Simulation summary

orthorhombic MnCo₄Al₂Cd (Pmmm)
functional: DFT-r2SCAN
theoretical density: 7.665 g/cm³
mean nearest-neighbor separation: 2.454 Å
lattice parameter along the a axis: 2.896 Å
unit cell dimension b: 4.147 Å
c lattice constant: 8.244 Å
average Cd-site bond length (14 nearest neighbors): 2.740 Å

monoclinic V₂CAsP (P2/m)
functional: r²SCAN+D3(BJ)
electronic density of states near the Fermi level (within about 0.4 eV): 0.416 states/eV per atom
highest Gamma-point phonon wavenumber of the calculated cell: 667.0 cm⁻¹

tetragonal CaYPd₄Si₂P₂ (P4mm), +2% uniaxial strain along [110]
functional: DFT-r2SCAN
V/N: 16.9 Å³/atom

monoclinic CuPdSe (C2/m)
functional: DFT-r2SCAN
reflectance (λ = 450 nm): 44 %
reflectance (λ = 550 nm): 42 %
reflectance (λ = 633 nm): 43 %
reflectance (λ = 650 nm): 43 %